r²SCAN predicts that ZnHg2S3 (Cmc2_1) (T = 300 K) has a frequency below which heat is carried (50%) of 19 cm-1 and a frequency below which heat is carried (90%) of 101 cm-1.
r²SCAN predicts that Pt7Ni5 (Pmm2) has a nearest neighbours (Ni–Pt) of 2.56 Å and a nearest neighbours (Ni–Ni) of 2.58 Å.
PET-OMat-S (machine-learned potential) predicts that AlRuCo (P3m1) has a bulk modulus of 168 GPa.
r2SCAN+U gives MnTi3Sb2P6O24 (P1) an electrons per atom (filled shells, Sb 5p) of 1.3, a band centre from the valence band top (filled shells, Sb 5p) of -6.56 eV, an electrons per atom (filled shells, P 3p) of 1.0, a band centre from the valence band top (filled shells, P 3p) of -7.55 eV, an electrons per atom (filled shells, O 2p) of 4.9 and a band centre from the valence band top (filled shells, O 2p) of -5.47 eV.
r²SCAN predicts that ZrVZn4 (F-43m) (remark: metallic, and in good metals electrons carry most of the heat) has a bulk over shear modulus of 1.65, a longitudinal sound speed of 5.35 km/s, a transverse sound speed of 3.10 km/s, a mean sound speed of 3.44 km/s, a Debye temperature of 412 K and a minimum lattice thermal conductivity of 1.0 W/(m K).
HSE predicts that Ag2B2SeTe3 (C2) ((001)-plane biaxial strain: +3%, cell clamped out of plane) has a calculated smallest direct gap of 1.826 eV.
r2SCAN with HSE06 band edges gives Nb on W's site in BiCuW2O8 (P-1) (remark: further charges may be stable) a zero phonon line (electron capture at charge 0) of 1.81 eV, a relaxation energy (electron capture at charge 0) of 0.59 eV, a mean phonon energy (electron capture at charge 0) of 42 meV, a classical barrier to nonradiative capture (electron capture at charge 0) of 0.63 eV, an emission peak if radiative (electron capture at charge 0) of 1.22 eV and an emission width at 300 K (electron capture at charge 0) of 0.45 eV.
r2SCAN+rVV10 predicts that K8As2Se (Immm) has a field gradient Vzz (As) of -4.05 ×10²¹ V/m², a field gradient's asymmetry (As) of 0.03, a quadrupole coupling size (As) of 30.5 MHz, a highest NQR line (As) of 15.2 MHz, a field gradient Vzz (Se) of 6.34 ×10²¹ V/m² and a field gradient's asymmetry (Se) of 0.24.